Calculations on Mg4In3Sn in Pmma with r²SCAN yield a total DOS at the Fermi energy calculated with SOC of 0.40 per eV per atom.
With r²SCAN+U, we obtain for NpTi2O6 in C2/m a spontaneous magnetization of 0.31 T.